Simulation summary

DFT-r2SCAN gives ScO (P63/mmc) (remark: metallic, and in good metals electrons carry most of the heat) an electron thermal conductivity ke at 300 K (WF law) of 25 W m⁻¹ K⁻¹, a K/μ of 1.45, a longitudinal wave velocity of 8.94 km/s, a speed of sound (transverse waves) of 5.36 km/s, an average speed of sound of 5.93 km/s, a Debye temperature (ΘD) of 792 K and a minimum lattice thermal conductivity κ_min of 2.2 W m⁻¹ K⁻¹.
r2SCAN+rVV10 gives rock-salt GdTe (remark: metallic, and in good metals electrons carry most of the heat) a PBEsol Wiedemann-Franz electronic thermal conductivity κel at 300 K of 24 W m⁻¹ K⁻¹, a K/μ of 2.59, a longitudinal wave velocity of 3.52 km/s, a speed of sound (transverse waves) of 1.78 km/s, an average speed of sound of 1.99 km/s, a Debye temperature (ΘD) of 192 K and a minimum lattice thermal conductivity κ_min of 0.41 W m⁻¹ K⁻¹.
DFT-r2SCAN gives Ca3ZnAl3Ge2 (P-62m) (remark: metallic, and in good metals electrons carry most of the heat) an electron thermal conductivity ke at 300 K (WF law) of 13 W m⁻¹ K⁻¹, a K/μ of 1.36, a longitudinal wave velocity of 5.78 km/s, a speed of sound (transverse waves) of 3.52 km/s, an average speed of sound of 3.89 km/s, a Debye temperature (ΘD) of 421 K and a minimum lattice thermal conductivity κ_min of 0.94 W m⁻¹ K⁻¹.
DFT-r2SCAN predicts that ScNi5Al4 (P4/mmm) (remark: metallic, and in good metals electrons carry most of the heat) has an electron thermal conductivity ke at 300 K (WF law) of 74 W m⁻¹ K⁻¹, a K/μ of 2.46, a longitudinal wave velocity of 6.44 km/s, a speed of sound (transverse waves) of 3.31 km/s, an average speed of sound of 3.71 km/s, a Debye temperature (ΘD) of 476 K and a minimum lattice thermal conductivity κ_min of 1.4 W m⁻¹ K⁻¹.
DFT-r2SCAN gives NiZnP (F-43m) (remark: metallic, and in good metals electrons carry most of the heat) an electron thermal conductivity ke at 300 K (WF law) of 37 W m⁻¹ K⁻¹, a K/μ of 5.59, a longitudinal wave velocity of 5.28 km/s, a speed of sound (transverse waves) of 2.01 km/s, an average speed of sound of 2.28 km/s, a Debye temperature (ΘD) of 285 K and a minimum lattice thermal conductivity κ_min of 0.92 W m⁻¹ K⁻¹.
DFT-r2SCAN predicts that LaYGa2 (Amm2) (remark: metallic, and in good metals electrons carry most of the heat) has an electron thermal conductivity ke at 300 K (WF law) of 8.3 W m⁻¹ K⁻¹, a K/μ of 1.65, a longitudinal wave velocity of 4.24 km/s, a speed of sound (transverse waves) of 2.45 km/s, an average speed of sound of 2.72 km/s, a Debye temperature (ΘD) of 273 K and a minimum lattice thermal conductivity κ_min of 0.58 W m⁻¹ K⁻¹.
DFT-r2SCAN gives Ir4Si5 (P21/m) (300 K) (remark: metallic, and in good metals electrons carry most of the heat; the lattice part leaves out scattering by electrons, so may be too high) an electron thermal conductivity ke at 300 K (WF law) of 24 W m⁻¹ K⁻¹, a phonon thermal conductivity in the a direction inside one 100 nm grain of 5.4 W m⁻¹ K⁻¹, a κL along b in a single 100 nm grain of 4.7 W m⁻¹ K⁻¹ and an intragranular κ_lat along the c axis (grain size 100 nm) of 4.7 W m⁻¹ K⁻¹.
DFT-r2SCAN predicts that NbW2Si6 (C222) (remark: metallic, and in good metals electrons carry most of the heat) has an electron thermal conductivity ke at 300 K (WF law) of 20 W m⁻¹ K⁻¹, a K/μ of 1.30, a longitudinal wave velocity of 7.23 km/s, a speed of sound (transverse waves) of 4.45 km/s, an average speed of sound of 4.91 km/s, a Debye temperature (ΘD) of 611 K and a minimum lattice thermal conductivity κ_min of 1.6 W m⁻¹ K⁻¹.